First-principles data

tetragonal Nb5Si3 (space group #140) by BLYP -> cell volume (32 atoms) 539.5 Å³
SrPbTi2O6 (space group I-42m) by SevenNet-0 (machine-learned potential) -> cell volume 247.6 Å³, number of atoms in the cell 20
CdI2-type HfSe2 by PBE+D3(BJ) -> cell volume 72.60 Å³, number of atoms in the cell 3, volume per atom 24.20 Å³
trigonal ordered Rb0.5Li0.5SbO3 (space group #162) by r2SCAN+rVV10 -> cell volume (10 atoms) 157.5 Å³
Sc3Os3Ge2Si (space group P-62m) by r²SCAN -> cell volume 141.1 Å³, number of atoms in the cell 9, volume per atom 15.68 Å³
tetragonal Pd2NbAl (space group #123) by r²SCAN -> cell volume 60.36 Å³, number of formula units Z 1
orthorhombic ordered Cs0.5Rb1.5Te0.25Se0.75 (space group #42) by r²SCAN -> cell volume 2273 Å³, number of atoms in the cell 48
Na2NBr (space group P-6m2) by GGA-PBEsol -> cell volume 165.2 Å³, number of formula units Z 2, volume per atom 20.65 Å³
tetragonal LuMgNO (space group #123) by rSCAN -> cell volume 47.59 Å³, number of formula units Z 1
half-Heusler TiPtGe by LDA -> cell volume (12 atoms) 203.6 Å³, volume per atom 16.96 Å³
tetragonal CaYSeS (space group #99) by optB88-vdW -> cell volume (8 atoms) 186.1 Å³
rhombohedral Ba3Pd8Au (space group #160) by r²SCAN -> cell volume (hexagonal axes) 740.9 Å³, number of atoms in the cell 36, volume per atom 20.58 Å³
cubic Ti3W (space group #223) by GGA-PBEsol -> cell volume (8 atoms) 128.7 Å³, volume per atom 16.09 Å³
InGaAsSb (space group R3m) by GGA-PBEsol -> cell volume (hexagonal axes, 12 atoms) 343.2 Å³, volume per atom 28.60 Å³
LiZn2BO4 (space group Pc) by r²SCAN -> cell volume (16 atoms) 149.4 Å³, volume per atom 9.340 Å³
LaCdGa (space group P-6m2) by SevenNet-0 (machine-learned potential) -> cell volume 76.57 Å³, number of formula units Z 1
WIrO4 (space group Cmmm) by MACE-MPA-0 (machine-learned potential) (remark: doubtful: it relaxed to a cell whose proportions differ from the given one's by over 8%) -> cell volume 140.1 Å³, number of formula units Z 2
monoclinic CaTiAs2O8 (space group #12) by r²SCAN -> cell volume 315.3 Å³, number of formula units Z 2
rhombohedral Ni3AgCu2In2 (space group #160) by GGA-PBEsol -> cell volume (hexagonal axes, Z = 3) 328.0 Å³
orthorhombic ordered Zr0.2Hf0.8N (space group #71) by r²SCAN -> cell volume 232.0 Å³, number of atoms in the cell 20, volume per atom 11.60 Å³
Cs2Pt(CN)4Br2 (space group C2/c) by r²SCAN -> cell volume (52 atoms) 1266 Å³, volume per atom 24.35 Å³
Y4Te3S2 (space group C2/m) by r²SCAN -> cell volume (18 atoms) 531.7 Å³
trigonal TaNb3Ti2C3 (space group #156) by r2SCAN+rVV10+SOC -> cell volume (Z = 1) 122.4 Å³
hexagonal Mo5Ge3 (space group #193) by B3LYP -> cell volume (16 atoms) 250.7 Å³